First-principles data

Mg2IrAuSb2 (P-4m2)
functional: r2SCAN+rVV10
red-green coordinate a* minus yellow-blue coordinate b*: 19

LaScTe2 (R-3m)
functional: r2SCAN
red-green coordinate a* minus yellow-blue coordinate b*: 28